Computed values

Calculations on CaTe2O5 in P21/c with an optimally tuned hybrid (PBE-based, with a spin-orbit correction) yield a computed band gap indirectness (E_dir − E_g) from the optimally tuned hybrid of 0.10 eV. With an optimally tuned hybrid (PBE-based), we obtain for Li4TiO4 (lithium orthotitanate) in Cmcm a computed band gap indirectness (E_dir − E_g) from the optimally tuned hybrid of 0.08 eV, a tuned short-range exact-exchange mixing parameter of 28.9 % and a second central moment of the Wannier function used in the tuning procedure of 0.98 Å². Calculations on K4Be3O5 in C2/c with an optimally tuned hybrid (PBE-based) yield a computed band gap indirectness (E_dir − E_g) from the optimally tuned hybrid of 0.06 eV, a tuned short-range exact-exchange mixing parameter of 33.9 % and a second central moment of the Wannier function used in the tuning procedure of 1.13 Å².